First-principles data

We ran r²SCAN+rVV10 on SrIrCl6 in C2/m and found that its E_above_hull is 70 meV atom⁻¹, its cohesive energy is 3.63 eV per atom, its Fermi-level density of states is 0.15 per eV per atom, its bare Sommerfeld coefficient is 2.72 mJ/(mol K²), its mass density is 4.13 g/cm3 and its DFT+SOC formation energy is -1.471 eV per atom.
When CuPdRhSe4 in Imma is calculated with r2SCAN, the E_above_hull is 0.0 meV atom⁻¹, the cohesive energy is 3.77 eV per atom, the Fermi-level density of states is 0.32 per eV per atom, the bare Sommerfeld coefficient is 5.18 mJ/(mol K²) and the mass density is 6.98 g/cm3.
We ran r²SCAN+rVV10 on RbSmTe2 in R-3m and found that its S_vib(50 K) is 37.2 J/(mol K), its S_vib(100 K) is 88.8 J/(mol K), its S_vib(200 K) is 152.4 J/(mol K), its S_vib(298 K) is 191.2 J/(mol K), its S_vib(600 K) is 260.4 J/(mol K) and its S_vib(1000 K) is 311.2 J/(mol K).
We ran PBEsol+DMFT on CoRu2Pd3 in R32 and found that its coefficient of the T-linear term in the electronic heat capacity is 45.480 mJ/(mol K²).
We ran r2SCAN on LaHfCo6B4 in Pmmm and found that its E_above_hull is 85 meV atom⁻¹, its cohesive energy is 5.65 eV per atom, its Fermi-level density of states is 0.21 per eV per atom, its bare Sommerfeld coefficient is 6.0 mJ/(mol K²), its mass density is 9.18 g/cm3 and its DFT+SOC formation energy is -0.365 eV per atom.
When Ge4Te3Se in R3m is calculated with PET-OMAD-S (machine-learned potential), the average linear thermal expansion coefficient at room temperature is 17.20 ppm/K, the average Grüneisen parameter at room temperature is 1.269, the molar heat capacity at constant pressure and 300 K is 198.32 J/(mol K) and the entropy (298.15 K) is 345.12 J/(mol K).
When MgFe2 in P6_3/mmc is calculated with PBEsol+DMFT, the coefficient of the T-linear term in the electronic heat capacity is 66.75 mJ/(mol K²).
When Nb5B2S2 in Cmce is calculated with r2SCAN, the E_above_hull is 98 meV atom⁻¹, the cohesive energy is 6.42 eV per atom, the Fermi-level density of states is 0.49 per eV per atom, the bare Sommerfeld coefficient is 10.44 mJ/(mol K²) and the mass density is 7.28 g/cm3.